Simulation summary

rhombohedral NiIr (space group No. 166) by SevenNet-0 (machine-learned potential) -> volume of the conventional unit cell (hexagonal axes, Z = 3) 77.31 Å³
orthorhombic BaZrO7Te2 (space group No. 40) by r2SCAN+rVV10 -> unit cell volume 677.6 Å³, number of formula units Z 4, volume per atom 15.40 Å³
zinc-blende AlP (space group F-43m) by BLYP -> unit cell volume (Z = 4) 175.7 Å³, volume per atom 21.96 Å³
chalcopyrite GaInAs2 by r2SCAN -> volume of the conventional unit cell 407.3 Å³, number of atoms in the cell 16, volume per atom 25.45 Å³
B2 AlNi (space group Pm-3m) by EAM (force field) -> unit-cell volume 22.71 Å³, number of atoms in the cell 2, volume per atom 11.36 Å³
rhombohedral NbTaLi2O6 (space group No. 146) by PET-OMat-S+D3(BJ) (machine-learned potential) -> unit cell volume (hexagonal axes) 333.9 Å³, number of formula units Z 3
orthorhombic Mo6Ta2TiZr (space group No. 38) by MACE-MPA-0 (machine-learned potential) -> conventional cell volume 335.5 Å³, number of atoms in the cell 20
trigonal Zn4SeTe3 (space group No. 156) by SCAN (remark: doubtful: the cell isn't fully relaxed) -> unit cell volume 213.7 Å³, number of formula units Z 1
rock-salt InP by r2SCAN -> cell volume 166.1 Å³, number of atoms in the cell 8, volume per atom 20.77 Å³
rhombohedral Al5AsSb4 (space group No. 160) by PBEsol -> unit cell volume (hexagonal axes, 30 atoms) 836.3 Å³
tetragonal Bi2PbIn4Te (space group No. 99) by r2SCAN+rVV10 -> conventional cell volume (8 atoms) 241.8 Å³, volume per atom 30.22 Å³
tetragonal Sb3Al2N5 (space group No. 119) by LDA -> cell volume (20 atoms) 288.8 Å³, volume per atom 14.44 Å³
RbPbIrH6 (space group P3m1) by r2SCAN -> unit cell volume (9 atoms) 129.1 Å³, volume per atom 14.35 Å³
orthorhombic Au2Ba3O6 (space group No. 47) by r2SCAN -> unit cell volume (11 atoms) 200.4 Å³
Ti3MoRu3Co (space group P4mm) by CHGNet 0.3.0 (machine-learned potential) -> unit cell volume (8 atoms) 114.6 Å³
tetragonal Li2BaGeS4 (space group No. 82) by r2SCAN -> conventional cell volume 411.5 Å³, number of formula units Z 2